tetragonal Pd2 Si2 Tm1 [I4/mmm] / r2SCAN / convex hull distance ΔE$_{hull}$: 0.0 meV atom⁻¹ / DOS at E$_F$: 0.42 per eV per atom / γ$_{band}$: 4.95 mJ/(mol K²) / calculated density: 8.75 g/cc
rhombohedral O12 V1 Y6 [R-3] / r2SCAN / convex hull distance ΔE$_{hull}$: 99 meV atom⁻¹ / E$_{coh}$: 6.83 eV per atom / DOS at E$_F$: 0.45 per eV per atom / γ$_{band}$: 20.1 mJ/(mol K²) / calculated density: 5.17 g/cc
rhombohedral Al3 Nb2 Zn1 [R-3m] / PBEsol+DMFT / γ: 4.578 mJ/(mol K²)
orthorhombic Mg1 Rh1 Si2 [Cmcm] / r2SCAN / convex hull distance ΔE$_{hull}$: 40 meV atom⁻¹ / E$_{coh}$: 4.64 eV per atom / DOS at E$_F$: 0.28 per eV per atom / γ$_{band}$: 2.64 mJ/(mol K²) / calculated density: 5.04 g/cc
BaGa2Al2 [I4/mmm] / r2SCAN / convex hull distance ΔE$_{hull}$: 42 meV atom⁻¹ / E$_{coh}$: 3.38 eV per atom / DOS at E$_F$: 0.29 per eV per atom / γ$_{band}$: 3.40 mJ/(mol K²) / calculated density: 4.76 g/cc
hexagonal Ge2 Mn1 Ni3 [P6$_3$/mmc] / r²SCAN, harmonic / upper-to-lower edge frequency ratio of the lowest phonon band gap (r2SCAN, 1 if no gap): 1 / r2SCAN ZPE: 32.1 meV atom⁻¹ / DFT (r2SCAN) vibrational entropy at T = 298 K: 193.8 J/(mol K)
Mg2LaRh [Cmcm] / PBEsol+DMFT / γ: 5.512 mJ/(mol K²)
orthorhombic K2 Li1 Mn1 P2 [Ibam] / r2SCAN / convex hull distance ΔE$_{hull}$: 24 meV atom⁻¹ / E$_{coh}$: 2.86 eV per atom / DOS at E$_F$: 0.25 per eV per atom / γ$_{band}$: 3.48 mJ/(mol K²) / calculated density: 2.41 g/cc